DFT results

crystal; symmetry; method; result
Rb2F13; P-1, no. 2; DFT-r2SCAN; "unit-cell volume (15 atoms) 238.7 Å³; volume per atom 15.91 Å³"
Ga3Al3As5Sb; P3m1, no. 156; DFT-PBE; "volume of the conventional unit cell 296.8 Å³; number of formula units Z 1"